DFT results

Calculations on Sr2ZnH6 [P-3m1] with mBEEF yield a volume of the conventional unit cell of 108.0 Å³ and a number of formula units Z of 1.

Calculations on Sc2CF2 [P-3m1] with r²SCAN+rVV10 yield a volume of the conventional unit cell of 60.75 Å³ and a number of atoms in the cell of 5.

With PET-OMat-S (machine-learned potential), we obtain for Pd2Ge [P63/mmc] a volume of the conventional unit cell (6 atoms) of 91.97 Å³.

With PBE+D3(BJ), we obtain for Al4Se3S [P3m1] (remark: doubtful) a volume of the conventional unit cell of 190.4 Å³ and a number of formula units Z of 1.

With PET-OMat-S (machine-learned potential), we obtain for Cs2Ag2Br5I [Fmm2] a volume of the conventional unit cell of 1465 Å³ and a number of atoms in the cell of 40.

With r²SCAN+rVV10, we obtain for K3OI [Pm-3m] a volume of the conventional unit cell (Z = 1) of 144.7 Å³.

Calculations on LaNi2Rh3 [P6/mmm] with r2SCAN yield a volume of the conventional unit cell of 95.94 Å³ and a number of formula units Z of 1.

With r2SCAN, we obtain for Sr2AgO4 [I4/mmm] a volume of the conventional unit cell of 202.6 Å³, a number of atoms in the cell of 14 and a volume per atom of 14.47 Å³.